- CaMg5In2 (Immm): DFT-r2SCAN hyperbolic window width 0.00 eV, mean imaginary dielectric constant ε₂ due to interband transitions at wavelengths of 800 to 2500 nm 41
- Ba2 Sn1 Zn3 (No. 69): DFT-r2SCAN hyperbolic window width 0.00 eV, mean imaginary dielectric constant ε₂ due to interband transitions at wavelengths of 800 to 2500 nm 34
- Ca3Pd2Sn3 (C2/m): DFT-r2SCAN hyperbolic window width 0.00 eV, mean imaginary dielectric constant ε₂ due to interband transitions at wavelengths of 800 to 2500 nm 34
- Ag1 S4 Ta2 (No. 164): r²SCAN+rVV10 hyperbolic window width 0.58 eV, mean imaginary dielectric constant ε₂ due to interband transitions at wavelengths of 800 to 2500 nm 0.92
- Au2InGa2 (P21/m): DFT-r2SCAN hyperbolic window width 0.00 eV, mean imaginary dielectric constant ε₂ due to interband transitions at wavelengths of 800 to 2500 nm 59
- Ta3Mo5 (P2/m): DFT-r2SCAN hyperbolic window width 0.00 eV, mean imaginary dielectric constant ε₂ due to interband transitions at wavelengths of 800 to 2500 nm 44
- Mg1 Ni2 Sr2 (No. 71): DFT-r2SCAN hyperbolic window width 0.00 eV, mean imaginary dielectric constant ε₂ due to interband transitions at wavelengths of 800 to 2500 nm 27
- Ga2 Mg3 Rh1 Y3 (No. 189): DFT-r2SCAN hyperbolic window width 0.00 eV, mean imaginary dielectric constant ε₂ due to interband transitions at wavelengths of 800 to 2500 nm 29
- Au2 Bi4 Pd9 (No. 164): DFT-r2SCAN hyperbolic window width 0.00 eV, mean imaginary dielectric constant ε₂ due to interband transitions at wavelengths of 800 to 2500 nm 35
- Zr4AuZn5 (C2/m): DFT-r2SCAN hyperbolic window width 0.00 eV, mean imaginary dielectric constant ε₂ due to interband transitions at wavelengths of 800 to 2500 nm 39
- Al3 La2 Pd1 (No. 194): DFT-r2SCAN hyperbolic window width 0.00 eV, mean imaginary dielectric constant ε₂ due to interband transitions at wavelengths of 800 to 2500 nm 42
- Hf2 K1 S4 (No. 10): r²SCAN+rVV10 hyperbolic window width 1.13 eV, mean imaginary dielectric constant ε₂ due to interband transitions at wavelengths of 800 to 2500 nm 0.15